When AgBi2US6 (space group R3) is calculated with r²SCAN+rVV10, the U-site μ_spin magnitude (incl. SOC) is 1.10 μ_B.

We ran r²SCAN on the LaSm3(10-10) surface (space group P6_3/mmc) and found that its γ_surf is 0.87 J/m2.

We ran r²SCAN on Fe3ZnB2 (space group C2/m) and found that its volume per atom is 9.6 Å^3/atom.

When CaGd2B10O19 (space group C2) is calculated with r²SCAN shifted to the HSE06 gap, the static index of refraction (electronic only) is 1.64, the high-frequency relative permittivity is 2.67, the refractive index at a wavelength of 589 nm is 1.64, the long-wavelength refractive-index anisotropy is 0.046, the Δn(589 nm) is 0.048 and the constringence is 99.

When C18H28N4O8 (space group P-1) is calculated with r²SCAN+rVV10, the Pugh's ductility index (B/G) is 1.67, the longitudinal wave velocity is 3.81 km s⁻¹, the v_t is 2.20 km s⁻¹, the Debye-averaged speed of sound is 2.44 km s⁻¹, the θ_D is 353 K and the minimal lattice thermal conductivity (k_min) is 1.1 W/(m K).

When Tl deposited on AlGaSb2(110) is calculated with r²SCAN with HSE06 band edges (remark: this method failed a lab check: a barrier's change between two contacts on one III–V crystal; this method failed a lab check: a barrier's change between two nitrides or other such compounds on Si or Ge), the Schottky barrier to the conduction band is 0.59 eV and the Schottky barrier to the valence band is 0.26 eV.

When AcAlMoO6 (space group P312) is calculated with HSE, the computed bandgap energy is 3.52 eV.

When TlCu4F7 (space group Immm) is calculated with HSE, the computed bandgap energy is 0.00 eV.

We ran GGA-PBEsol on Sc2ZrGaN (space group P4/mmm) and found that its lowest q = 0 optical phonon frequency ν_opt (minus sign if imaginary) is 138.6 cm⁻¹.

When MgFeRhO4 (space group P4_122) is calculated with r²SCAN+U, the electron occupation of the 3d subshell per iron atom is 5.6, the barycentre of the filled part of the Fe 3d band referenced to the valence band edge E_v is -6.73 eV, the electron occupation of the 4d subshell per rhodium atom is 7.3, the barycentre of the filled part of the Rh 4d band referenced to the valence band edge E_v is -2.28 eV, the electron occupation of the 2p subshell per oxygen atom is 5.2 and the barycentre of the filled part of the O 2p band referenced to the valence band edge E_v is -4.22 eV.

We ran r²SCAN on the ScCuSe2(11-20) surface (space group P3m1) (15.5 Å film) and found that its surface ionization potential (IP) is 4.94 eV.

When Hf2ZrSnSe8 (space group P3m1) (+1.2% shear strain between [11-20] and [0001]) is calculated with rVV10 (remark: without LO-TO splitting), the ω_max(Γ) is 245 cm⁻¹.

We ran r²SCAN on ScNi2Au (space group P4/mmm) and found that its computed fundamental gap including spin–orbit effects is 0.00 eV.

When Be2Zn2Te3Se (space group C2) is calculated with GGA-PBEsol, the volume per atom is 23.3 Å^3/atom.

When AsSeBr (space group P3m1) is calculated with r²SCAN+D3(BJ), the ρ is 5.039 g/cc, the mean nearest-neighbour (NN) spacing is 2.675 angstrom, the lattice parameter a is 3.761 angstrom, the unit-cell edge length c is 6.290 angstrom and the mean distance between the arsenic site and the 6 closest atoms is 2.714 angstrom.

When BaSiP2 (space group C2/c) (at 300 K) is calculated with r²SCAN+rVV10, the 50% thermal conductivity accumulation frequency at 100 nm grain size is 71 cm⁻¹ and the 90% thermal conductivity accumulation frequency at 100 nm grain size is 415 cm⁻¹.